{"compound": "CrCu7", "space_group": "Fm-3m", "method": "r2SCAN", "a-axis lattice constant [Å]": 7.260, "mass per unit volume [g/cc]": 8.624, "average nearest-neighbor distance ⟨dNN⟩ [Å]": 2.567}